## Sc11Fe4Ga9 (Cmmm, No. 65)
DFT-r2SCAN results
energy above hull: 72 meV/atom
cohesive energy: 4.17 eV/atom
states at Fermi level: 0.39 per eV per atom
unenhanced Sommerfeld coefficient: 22.3 mJ/(mol K²)
density: 5.27 g/cm³

## Mg6PdAu2 (P-3m1, No. 164)
DFT-r2SCAN results
energy above hull: 62 meV/atom
cohesive energy: 2.82 eV/atom
states at Fermi level: 0.30 per eV per atom
unenhanced Sommerfeld coefficient: 6.30 mJ/(mol K²)
density: 6.55 g/cm³
formation energy with spin-orbit coupling: -0.469 eV/atom

## PaCu4Al2 (I4/mmm, No. 139)
DFT-r2SCAN results
energy above hull: 22 meV/atom
cohesive energy: 4.40 eV/atom
states at Fermi level: 0.51 per eV per atom
unenhanced Sommerfeld coefficient: 8.40 mJ/(mol K²)
density: 8.69 g/cm³
formation energy with spin-orbit coupling: -0.256 eV/atom

## RbCu2TeSe (I4mm, No. 107)
DFT-r2SCAN results
energy above hull: 0.0 meV/atom
cohesive energy: 3.25 eV/atom
states at Fermi level: 0.29 per eV per atom
unenhanced Sommerfeld coefficient: 3.35 mJ/(mol K²)
density: 5.65 g/cm³
formation energy with spin-orbit coupling: -0.585 eV/atom

## La3Pt2Au3 (Cmcm, No. 63)
DFT-r2SCAN results
energy above hull: 15 meV/atom
cohesive energy: 5.20 eV/atom
states at Fermi level: 0.49 per eV per atom
unenhanced Sommerfeld coefficient: 9.20 mJ/(mol K²)
density: 12 g/cm³
formation energy with spin-orbit coupling: -1.011 eV/atom

## ScNiSb (P63/mmc)
DFT-r2SCAN results
energy above hull: 209 meV/atom
cohesive energy: 4.52 eV/atom
states at Fermi level: 0.54 per eV per atom
unenhanced Sommerfeld coefficient: 3.81 mJ/(mol K²)
density: 6.74 g/cm³
formation energy with spin-orbit coupling: -0.776 eV/atom

## Hf2Si (Pnma)
DFT-r2SCAN results
energy above hull: 268 meV/atom
cohesive energy: 6.32 eV/atom
states at Fermi level: 0.76 per eV per atom
unenhanced Sommerfeld coefficient: 5.37 mJ/(mol K²)
density: 11.52 g/cm³
formation energy with spin-orbit coupling: -0.521 eV/atom
observed: Hf2Si (Al2Cu type, I4/mcm): density 11.49 g/cm³; Hf2Si (I4/mcm): formation enthalpy -190 kJ/mol (298 K)

## La2Ni3PdGa2 (P3m1, No. 156)
DFT-r2SCAN results
energy above hull: 39 meV/atom
cohesive energy: 4.53 eV/atom
states at Fermi level: 0.64 per eV per atom
unenhanced Sommerfeld coefficient: 12.00 mJ/(mol K²)
density: 7.69 g/cm³

## SrPd2Zn2 (I4/mmm, No. 139)
DFT-r2SCAN results
energy above hull: 16 meV/atom
cohesive energy: 3.18 eV/atom
states at Fermi level: 0.33 per eV per atom
unenhanced Sommerfeld coefficient: 3.90 mJ/(mol K²)
density: 7.27 g/cm³

## Ba4Zn3Ge5 (P-6m2)
DFT-r2SCAN results
energy above hull: 33 meV/atom
cohesive energy: 3.24 eV/atom
states at Fermi level: 0.24 per eV per atom
unenhanced Sommerfeld coefficient: 6.8 mJ/(mol K²)
density: 5.51 g/cm³

## NiCu3 (I4/mmm, No. 139)
DFT-r2SCAN results
energy above hull: 30 meV/atom
cohesive energy: 4.05 eV/atom
states at Fermi level: 0.41 per eV per atom
unenhanced Sommerfeld coefficient: 3.88 mJ/(mol K²)
density: 9.30 g/cm³

## Ag2MnSbSe4 (Pmn21, No. 31)
r²SCAN+rVV10 results
energy above hull: 106 meV/atom
cohesive energy: 3.20 eV/atom
states at Fermi level: 0.16 per eV per atom
unenhanced Sommerfeld coefficient: 2.96 mJ/(mol K²)
density: 5.45 g/cm³
formation energy with spin-orbit coupling: -0.274 eV/atom

## CuGaCr4Se8 (F-43m, No. 216)
DFT-r2SCAN results
energy above hull: 0.0 meV/atom
cohesive energy: 3.71 eV/atom
states at Fermi level: 0.012 per eV per atom
unenhanced Sommerfeld coefficient: 0.4 mJ/(mol K²)
density: 5.59 g/cm³

## Hf2ZnAl2 (C2/m, No. 12)
DFT-r2SCAN results
energy above hull: 71 meV/atom
cohesive energy: 4.66 eV/atom
states at Fermi level: 0.51 per eV per atom
unenhanced Sommerfeld coefficient: 6.00 mJ/(mol K²)
density: 8.85 g/cm³
formation energy with spin-orbit coupling: -0.383 eV/atom

## Y6PdAl2 (P42/mnm, No. 136)
DFT-r2SCAN results
energy above hull: 71 meV/atom
cohesive energy: 4.37 eV/atom
states at Fermi level: 0.77 per eV per atom
unenhanced Sommerfeld coefficient: 16.29 mJ/(mol K²)
density: 4.81 g/cm³

## Ca2RuIrGe2 (Ibam, No. 72)
DFT-r2SCAN results
energy above hull: 9 meV/atom
cohesive energy: 4.90 eV/atom
states at Fermi level: 0.54 per eV per atom
unenhanced Sommerfeld coefficient: 7.68 mJ/(mol K²)
density: 7.03 g/cm³
formation energy with spin-orbit coupling: -0.666 eV/atom